Crystal; Space group; Theory; Remark; Result
Mn₄Ni₉Ge₃; Pm3̄m; r2SCAN+rVV10; -; total magnetic moment per formula unit 18.62 μB
V3RhN; Pm-3m; r2SCAN; -; total spin moment 0.00 μB/formula unit
KTlNpCl₆; P3̄1c; r2SCAN+rVV10; -; magnetic moment 3.00 μB per formula unit
KMn₂PdBr₈; P1̄; r2SCAN+U+rVV10; -; total spin moment 0.00 μB/formula unit
rhombohedral LaFeO₃; R3̄c; vdW-DF2; other calculations of this phase find no net moment; magnetic moment 3.06 μB per formula unit
FePd6Au3; P21/m; r2SCAN; -; total spin moment 4.82 μB per formula unit
HfSbTe; P4/nmm; r2SCAN; -; total magnetic moment 0.00 μB/formula unit
LiTiBO₄; I4̄; r2SCAN; -; total magnetic moment 0.00 μB/formula unit